DFT results

formula; space group; functional; result; measured
LaIr2SnP; P4/nmm; r²SCAN; "E above hull 32 meV/atom; atomization energy per atom 5.87 eV per atom; density of states at the Fermi level 0.34 per eV per atom; γ_bare 4.05 mJ/(mol K²); density 11.78 g/cm3; spin-orbit-corrected formation energy per atom -0.896 eV per atom"; -
In3 Zr2; Fdd2; r²SCAN; "E above hull 34 meV/atom; atomization energy per atom 4.10 eV per atom; density of states at the Fermi level 0.43 per eV per atom; γ_bare 5.00 mJ/(mol K²); density 7.86 g/cm3"; -
Ag7 Cl12 Na1; Im-3; r²SCAN; "E above hull 30 meV/atom; atomization energy per atom 2.55 eV per atom; density of states at the Fermi level 0.52 per eV per atom; γ_bare 24.6 mJ/(mol K²); density 4.26 g/cm3"; -
Au2 Si1 Te3; Imm2; r²SCAN+rVV10; "E above hull 119 meV/atom; atomization energy per atom 3.29 eV per atom; density of states at the Fermi level 0.18 per eV per atom; γ_bare 2.46 mJ/(mol K²); density 7.65 g/cm3; spin-orbit-corrected formation energy per atom 0.048 eV per atom"; -
Cu1 Rb1 S3 Th1; Cmcm; r²SCAN+rVV10; "molar heat capacity at constant volume at 50 K 51.6 J/(mol K); molar heat capacity at constant volume at 100 K 95.4 J/(mol K); molar heat capacity at constant volume at 200 K 130.2 J/(mol K); molar heat capacity at constant volume at 298 K 140.4 J/(mol K); molar heat capacity at constant volume at 600 K 147.0 J/(mol K); molar heat capacity at constant volume at 1000 K 148.8 J/(mol K)"; -
Co1 La1 Ni1 P2; I-4m2; PBEsol+DMFT; γ 21.885 mJ/(mol K²); -
Br8 K1 Re1 Tl2; P2/m; r²SCAN+rVV10; "E above hull 89 meV/atom; atomization energy per atom 2.93 eV per atom; density of states at the Fermi level 0.26 per eV per atom; γ_bare 7.2 mJ/(mol K²); density 5.35 g/cm3; spin-orbit-corrected formation energy per atom -0.778 eV per atom"; -
Hf2Si (dihafnium silicide); Pnma; r²SCAN; "E above hull 268 meV/atom; atomization energy per atom 6.32 eV per atom; density of states at the Fermi level 0.76 per eV per atom; γ_bare 5.37 mJ/(mol K²); density 11.52 g/cm3; spin-orbit-corrected formation energy per atom -0.521 eV per atom"; "Hf2Si (Al2Cu type, I4/mcm): density 11.49 g/cm³; Hf2Si (I4/mcm): formation enthalpy -188.3 kJ/mol"